When ZrBeSi (P6$_3$/mmc, no. 194) (partner: Mg(0001)) is calculated with r2SCAN, the work of adhesion at the interface with Mg(0001) calculated with the r2SCAN functional is 2.18 J/m^2 and the ratio of work of adhesion to work of cohesion for the interface with Mg(0001) (DFT-r2SCAN) is 1.79. When Sc$_2$FeSi$_2$ (C2/m, no. 12) is calculated with r2SCAN, the work of adhesion at the interface with Mg(0001) calculated with the r2SCAN functional is 1.23 J/m^2, the r²SCAN-calculated excess energy per unit area of the interface with Mg(0001) is 0.66 J/m^2 and the ratio of work of adhesion to work of cohesion for the interface with Mg(0001) (DFT-r2SCAN) is 1.007.